DFT results

Q: What does HSE06 give for Al8 La7 O24 Y1 (Pm-3m, No. 221)?
A: The net magnetic moment per formula unit is 0.00 μB.

Q: What does r²SCANh give for Hg1 S2 Zn1 (R3m, No. 160)?
A: The net moment per formula unit is 0.00 μB.

Q: What does PBEsol+SOC give for Al3 Fe2 (P-3m1, No. 164)?
A: The net magnetic moment is 0.00 μB/formula unit.

Task: estimate the r2SCAN result for Cd2 Fe3 In1 (P4/mmm, No. 123) (remark: another spin order may be lower).
Answer: net magnetic moment 8.33 μB/formula unit

Task: estimate the r²SCAN+rVV10 result for Cu2 Se2 Si1 Te2 Zn1 (Fmm2, No. 42).
Answer: total spin moment 0.00 μB/formula unit

Task: estimate the r2SCAN result for O1 Sc3 (P6₃22, No. 182) (remark: the magnetic order is undecided).
Answer: net moment 0.00 μB per formula unit

Q: What does r²SCAN+rVV10 give for Ag1 Cl1 Sb2 Se3 (P2₁/m, No. 11)?
A: The total magnetic moment is 0.00 μB/formula unit.

Task: estimate the r²SCAN+rVV10 result for O14 P4 Si1 Ti1 (P-3, No. 147).
Answer: magnetic moment 0.00 μB/formula unit

Task: estimate the r²SCAN+rVV10 result for B4 Tl2 Zr3 (P-3m1, No. 164).
Answer: total spin moment per formula unit 0.75 μB

Q: What does r2SCAN give for UPtGa5 (P4/mmm)?
A: The magnetic moment is 0.00 μB per formula unit.

Q: What does r²SCAN+U give for CdCl2-type nickel dioxide?
A: The net moment per formula unit is 0.00 μB.

Q: What does r2SCAN give for Ga1 O3 Y1 (C2/c, No. 15)?
A: The net magnetic moment per formula unit is 0.00 μB.

Task: estimate the r2SCAN result for B2 O6 W1 (Cm, No. 8).
Answer: magnetic moment 0.00 μB per formula unit

Q: What does r²SCAN+rVV10 give for Cu2TiTe4 (I-42m)?
A: The magnetic moment is 0.00 μB per formula unit.

Task: estimate the r2SCAN result for TlMgP3O9 (P-6c2).
Answer: net magnetic moment per formula unit 0.00 μB

Q: What does r²SCAN+U give for Mn6 Na5 O36 Pd12 (P2/m, No. 10) (remark: the magnetic order is undecided)?
A: The net moment per formula unit is 23.00 μB.